First-principles data

r2SCAN+rVV10 run on (110) chalcopyrite GaAgTe2 surface, Te-terminated, with AgGa beneath, from the bulk band edges finished: surface EA = 4.3 eV
DFT-r2SCAN run on (10-10) MoTeO6 surface (R-3, rhombohedral) finished: surface ionization energy = 8.3 eV
r2SCAN+rVV10 run on C14H12Co3N2O12 (P-1, triclinic), at a temperature of 300 K finished: phononic part of the thermal conductivity = 2.9 W m⁻¹ K⁻¹, isotopically pure lattice thermal conductivity = 2.9 W m⁻¹ K⁻¹, lattice thermal conductivity at a crystallite size of 100 nm = 2.4 W m⁻¹ K⁻¹, phonon thermal diffusivity = 1.4 mm²/s, CV/V = 2.13 MJ/(m³ K), mode-heat-capacity-weighted average anharmonic linewidth as a percentage of frequency = 4.7
DFT-r2SCAN run on Ru3Y2Si5 (Ibam, orthorhombic) finished: lightness (L*) = 72, CIE 1976 a* coordinate = 0.00, b* (CIELAB color) = 1, C* = 1
r2SCAN+SOC run on TiSe3 (P21/m) (remark: The undoped crystal's own electrons and holes change the coefficient by 10 μV/K or more up to 10¹⁹ per cm³ at 300 K, up to 10²⁰ at 600 K and up to 10²⁰ at 900 K, and the second set's often at heavier doping and lower temperature too. Those values, of which some even have their sign reversed, hang on the gap, and on giving electrons and holes the same relaxation time. r2SCAN usually makes a gap too narrow. HSE06 gives these bands a gap of 0.46 eV) finished: intrinsic charge-carrier density (ni, 300 K) = 3.3e+18 per cm³, intrinsic charge-carrier density (ni, 600 K) = 3.7e+19 per cm³, intrinsic charge-carrier density (ni, 900 K) = 1.1e+20 per cm³
DFT-PBEsol run on GaZr4C3 (P6_3/mmc, hexagonal) finished: calculated band gap = 0.0 eV
SevenNet-l3i5 (machine-learned potential) run on Li2AgSc (Fm-3m, cubic) finished: lowest optical phonon frequency at Γ (imaginary shown as negative) = 76.00 cm-1
DFT-PBEsol run on Al2Pt3Co (P4mm, tetragonal), with the lattice vectors of CoNi3Al2 finished: mean NN distance = 2.367 Å, mean distance d_avg of the 8 nearest atoms from the Pt site = 2.508 Å